DFT results

Task: estimate the DD-RSH-CAM result for a Cl vacancy in CdCON2H4Cl2 [P-1, triclinic] (2i position, fractional coordinates 0.29, 0.5, 0.68).
Answer: (+/-) CTL above the VBM 4.70 eV and (+/-) CTL below the CBM 2.66 eV

Task: estimate the r²SCAN result for K4MgH6 [P4/mnc, tetragonal].
Answer: average atomic basin volume of potassium from Bader analysis 23.3 Å³, average atomic basin volume of magnesium from Bader analysis 6.1 Å³ and average atomic basin volume of hydrogen from Bader analysis 18.6 Å³